Calculated properties

formula	space group	theory	result
Nb₃Mo₂Pd	P4/mmm, tetragonal	r²SCAN	interband ε2 (3 eV) 20; interband ε2 (5 eV) 15
Zr₄AlSi	P4/mcc, tetragonal	r²SCAN	interband ε2 (0.5 eV) 59; interband ε2 (0.75 eV) 40; interband ε2 (1 eV) 33; interband ε2 (1.25 eV) 25; interband ε2 (1.5 eV) 20; interband ε2 (2 eV) 19
NiZnGa	Amm2, orthorhombic	r²SCAN	interband ε2 (3 eV) 13; interband ε2 (5 eV) 8.7
V2CrRh	P4/mmm	r²SCAN	interband ε2 (0.5 eV) 106; interband ε2 (0.75 eV) 51; interband ε2 (1 eV) 36; interband ε2 (1.25 eV) 34; interband ε2 (1.5 eV) 35; interband ε2 (2 eV) 30
Ag₂Au₃Ga₂	C2/m, monoclinic	r²SCAN	interband ε2 (0.5 eV) 67; interband ε2 (0.75 eV) 54; interband ε2 (1 eV) 47; interband ε2 (1.25 eV) 39; interband ε2 (1.5 eV) 31; interband ε2 (2 eV) 18
TiNb₆Au	Amm2, orthorhombic	r²SCAN	interband ε2 (0.5 eV) 122; interband ε2 (0.75 eV) 75; interband ε2 (1 eV) 57; interband ε2 (1.25 eV) 48; interband ε2 (1.5 eV) 35; interband ε2 (2 eV) 26
RhPtZnAl	P4mm	r²SCAN	interband ε2 (3 eV) 9.8; interband ε2 (5 eV) 5.6
Hf₄Ir₃Cu	Pmm2, orthorhombic	r²SCAN	interband ε2 (3 eV) 14; interband ε2 (5 eV) 13
La2Ru2Si2B	C2/m	r²SCAN	interband ε2 (3 eV) 14; interband ε2 (5 eV) 8.9
BaAg4Al4	P42/nmc	r²SCAN	interband ε2 (3 eV) 13; interband ε2 (5 eV) 3.6
Ti₂Cu₄Zn	Immm, orthorhombic	r²SCAN	interband ε2 (3 eV) 11; interband ε2 (5 eV) 7.2
Sr2Ag4Zn3	Fmmm	r²SCAN	interband ε2 (3 eV) 4.8; interband ε2 (5 eV) 4.3